With PET-OMat-S (machine-learned potential), we obtain for NbGeSb (P4/nmm, No. 129) a unit-cell volume of 117.1 Å³ and a number of atoms in the cell of 6.
Calculations on GaScIn2N4 (Cm) with DFT (r2SCAN) yield a unit-cell volume (16 atoms) of 185.7 Å³.
Calculations on rubidium-intercalated graphite (RbC<sub>8</sub>) with RPBE yield a unit-cell volume of 1014 Å³ and a number of atoms in the cell of 72.
With DFT (r2SCAN), we obtain for LuNi (Pnma) a unit-cell volume of 148.2 Å³ and a number of atoms in the cell of 8.
With DFT (PBEsol), we obtain for BaRuAs (P4/nmm, No. 129) a unit-cell volume (6 atoms) of 165.8 Å³.
With DFT (PBE), we obtain for ordered Ge<sub>1.5</sub>Si<sub>1.5</sub>N<sub>4</sub> (P-6, No. 174) a unit-cell volume (14 atoms) of 165.0 Å³.
With DFT (r2SCAN), we obtain for Na<sub>2</sub>In<sub>2</sub>OSe<sub>3</sub> (C2, No. 5) a unit-cell volume of 410.5 Å³, a number of atoms in the cell of 16 and a volume per atom of 25.65 Å³.
Calculations on FeO (P4<sub>2</sub>/mmc, No. 131) with DFT (PBE) (remark: not the ground state) yield a unit-cell volume (4 atoms) of 40.62 Å³.
Calculations on RbBiGeS4 (P21/c) with DFT (r2SCAN) yield a unit-cell volume of 791.3 Å³, a number of formula units Z of 4 and a volume per atom of 28.26 Å³.
Calculations on InB<sub>4</sub>PSb<sub>4</sub> (I-4, No. 82) with hybrid DFT (HSE06) yield a unit-cell volume of 376.6 Å³ and a number of atoms in the cell of 20.
With hybrid DFT (HSE06), we obtain for ordered GaP<sub>0.5</sub>Sb<sub>0.5</sub> (P3m1, No. 156) a unit-cell volume of 392.1 Å³ and a number of atoms in the cell of 16.
Calculations on cubic perovskite CsGeBr<sub>3</sub> with PET-OMat-S (machine-learned potential) yield a unit-cell volume (Z = 1) of 177.3 Å³.
With DFT (PBE), we obtain for TiCrMn (Amm2, No. 38) a unit-cell volume (Z = 8) of 313.0 Å³.
Calculations on Th<sub>4</sub>Ge<sub>3</sub>Bi (I4/mmm, No. 139) with r²SCAN+rVV10 yield a unit-cell volume of 472.5 Å³, a number of atoms in the cell of 16 and a volume per atom of 29.53 Å³.
With vdW-DF-C09, we obtain for TiNi<sub>2</sub>Zn (Fm-3m, No. 225) a unit-cell volume (Z = 4) of 194.7 Å³.
With DFT (r2SCAN), we obtain for CsZnInBr<sub>4</sub>Cl<sub>2</sub> (C2, No. 5) a unit-cell volume of 635.8 Å³ and a number of formula units Z of 2.
Calculations on Cs<sub>2</sub>Rb<sub>6</sub>AuTl<sub>6</sub>In<sub>5</sub> (R-3, No. 148) with r²SCAN+rVV10 yield a unit-cell volume (hexagonal axes, Z = 6) of 4811 Å³.
Calculations on SnSi<sub>8</sub>C (Cm, No. 8) with PET-MAD-S 1.6 (machine-learned potential) yield a unit-cell volume (Z = 2) of 380.5 Å³.
Calculations on γ′-Fe<sub>4</sub>N with DFT (PBEsol) yield a unit-cell volume (Z = 1) of 50.05 Å³.
With r²SCAN-L, we obtain for Li<sub>4</sub>OI<sub>2</sub> (I4/mmm, No. 139) a unit-cell volume of 266.4 Å³ and a number of formula units Z of 2.
With r²SCAN+rVV10, we obtain for TlPb<sub>7</sub>Te<sub>8</sub> (Fm-3m, No. 225) a unit-cell volume (Z = 4) of 2170 Å³.
With DFT (r2SCAN), we obtain for Am<sub>2</sub>Hf<sub>2</sub>O<sub>7</sub> (Fd-3m, No. 227) a unit-cell volume (Z = 8) of 1199 Å³.
Calculations on diamond cubic Si (Fd-3m, No. 227) with AM05 yield a unit-cell volume (8 atoms) of 160.7 Å³.
With DFT (r2SCAN), we obtain for Re<sub>2</sub>AlSi (P4/mmm, No. 123) a unit-cell volume of 54.36 Å³ and a number of formula units Z of 1.